* Cl1 Se1 Y1 (Pmmn, No. 59): r2SCAN+D3(BJ) average volume per atom 28.5 Å³ per atom
* Li3AlB6C6 (P-31m): r2SCAN+rVV10 average volume per atom 8.1 Å³ per atom